According to DFT (r2SCAN), gamma-In2Se3 (space group P61) has a magnetic moment of 0.00 μB per formula unit.

According to DFT (r2SCAN), CaMnTiN3 (space group Pnma) has a magnetic moment of 0.00 μB/formula unit.

According to DFT (r2SCAN), CaMgFe3Si3N8 (space group P-4) (remark: the magnetic order is undecided) has a magnetic moment of 0.00 μB/formula unit.

According to DFT (r2SCAN), MgTaN2 (space group P63/mmc) (remark: the magnetic order is undecided) has a net magnetic moment of 0.7 μB per formula unit.

At the r²SCAN+rVV10 level, Co2PdTa4Se12 (space group C2/m) shows a magnetic moment of 0.00 μB/formula unit.

According to r²SCAN+rVV10, InAl2BiSb2 (space group Imm2) has a total magnetic moment per formula unit of 0.00 μB.

At the r²SCAN+rVV10 level, TaWTeSe3 (space group Pm) shows a total magnetic moment per formula unit of 0.00 μB.

At the r²SCAN+U level, FeV2O7 (space group C2/c) shows a total magnetic moment per formula unit of 0.00 μB.

At the DFT (PBEsol) level, Mn3Si (space group Fm-3m) (remark: doubtful) shows a net magnetisation per formula unit of 1.08 μB.

At the DFT (r2SCAN) level, CoMnO4H (space group P21212) shows a net magnetic moment of 0.00 μB per formula unit.

At the DFT (PBEsol) level, Zr5C4 (space group I4/m) shows a net magnetic moment of 0.00 μB/formula unit.

According to r²SCAN+rVV10, monocalcium gallate (CaGa2O4) (space group Pmmn) has a net magnetic moment of 0.00 μB per formula unit.